First-principles data

Pr2CuGe6H3 [C2/m]
functional: r²SCAN
cell volume (48 atoms): 883.7 Å³
volume per atom: 18.41 Å³

tetragonal AlPtTa [I4mm]
functional: PET-OMat-S (machine-learned potential)
cell volume (6 atoms): 94.80 Å³

tetragonal Co2CrS4 [P-42m]
functional: r2SCAN+rVV10
remark: doubtful
cell volume: 135.9 Å³
number of atoms in the cell: 7

SmBi [Fm-3m]
functional: r2SCAN+rVV10
cell volume: 261.8 Å³
number of formula units Z: 4
volume per atom: 32.72 Å³

trigonal As2In3Sb [P31m]
functional: GGA-PBEsol
cell volume (Z = 2): 363.4 Å³

ferroelectric LiTaO3 [R3c]
functional: PET-OMat-S (machine-learned potential)
cell volume (hexagonal axes, 30 atoms): 324.6 Å³

fcc iridium [Fm-3m]
functional: GGA-PBEsol
cell volume: 56.36 Å³
number of atoms in the cell: 4

Mo3Mn3Ir3Si2Ge [Imm2]
functional: r²SCAN
remark: doubtful
cell volume (24 atoms): 326.9 Å³

hexagonal lithium scandate [P63/mmc]
functional: HSE
cell volume: 99.28 Å³
number of atoms in the cell: 8

orthorhombic InO3Sb [Pna21]
functional: r2SCAN+rVV10
cell volume: 1152 Å³
number of formula units Z: 16

trigonal CdHg3S2Se2 [P3m1]
functional: GGA-PBEsol
cell volume: 216.5 Å³
number of formula units Z: 1

orthorhombic O2PbPt [Imma]
functional: r²SCAN
cell volume: 246.7 Å³
number of formula units Z: 4
volume per atom: 15.42 Å³

cadmium tin phosphide chalcopyrite
functional: HSE06+D3
cell volume (Z = 4): 391.7 Å³

tetragonal AuCoNSr2 [P4/mmm]
functional: GGA-PBEsol
cell volume (Z = 1): 99.76 Å³
volume per atom: 19.95 Å³

orthorhombic GeSc2SiTi2 [Imma]
functional: PET-OMAD-S (machine-learned potential)
cell volume: 426.5 Å³
number of formula units Z: 4
volume per atom: 17.77 Å³

vacancy-ordered double perovskite cesium tin(IV) chloride
functional: r²SCAN
cell volume (Z = 4): 1143 Å³
volume per atom: 31.76 Å³

orthorhombic AlGe2N3 [Pca21]
functional: r²SCAN
cell volume: 909.4 Å³
number of formula units Z: 12

rhombohedral AlAs3Ga3P [R3m]
functional: GGA-PBEsol
cell volume (hexagonal axes): 529.5 Å³
number of atoms in the cell: 24

Ta3Rh3Cu4 [P3m1]
functional: MACE-MPA-0 (machine-learned potential)
cell volume (Z = 1): 146.8 Å³

cubic BaCa3Te4 [Pm-3m]
functional: PBEsol+D3
cell volume: 269.7 Å³
number of formula units Z: 1

monoclinic Ge2HfPd2Zr [Cm]
functional: r²SCAN
cell volume: 211.2 Å³
number of formula units Z: 2

CoIrPt2CuAl5 [Pm]
functional: SevenNet-0 (machine-learned potential)
cell volume: 136.9 Å³
number of formula units Z: 1

orthorhombic BrHfI [Pnma]
functional: r2SCAN+rVV10
cell volume: 338.3 Å³
number of atoms in the cell: 12
volume per atom: 28.19 Å³

orthorhombic copper cadmium germanium selenide
functional: r2SCAN+rVV10
cell volume: 364.1 Å³
number of formula units Z: 2

orthorhombic Ca3Rh2Zn3 [Pnma]
functional: r²SCAN
cell volume: 679.4 Å³
number of atoms in the cell: 32
volume per atom: 21.23 Å³

Na4SiSe4 [P-43n]
functional: r2SCANh
cell volume: 1773 Å³
number of formula units Z: 8

monoclinic InLa3Mg [C2/m]
functional: r²SCAN
cell volume: 651.4 Å³
number of formula units Z: 4
volume per atom: 32.57 Å³

HfV2N3 [P-6m2]
functional: HSE
cell volume (12 atoms): 112.5 Å³
volume per atom: 9.372 Å³

monoclinic As3NTh [P21/m]
functional: r²SCAN
cell volume: 221.0 Å³
number of formula units Z: 2
volume per atom: 22.10 Å³

tetragonal CuInRh2 [P4/mmm]
functional: r²SCAN
cell volume: 58.28 Å³
number of formula units Z: 1

monoclinic Ga8S3Se5 [Cm]
functional: PBE+D3(BJ)
cell volume: 757.2 Å³
number of formula units Z: 2

monoclinic CoSbSe4 [C2/m]
functional: rVV10
cell volume (12 atoms): 278.7 Å³